hybrid DFT (HSE06) gives a Sc dopant on a Hf site complexed with a Lu dopant on a Hf site in baddeleyite-type HfO2 (remark: shallow levels aren't counted) a lowest stable charge state of -2 e.
hybrid DFT (HSE06) predicts that a Ti dopant on a Hf site complexed with a Sr dopant on a Hf site in ordered Hf0.5Zr0.5O2 (Pc, No. 7) (chemically ordered alloy) (remark: shallow levels aren't counted) has a lowest stable charge state of -4 e.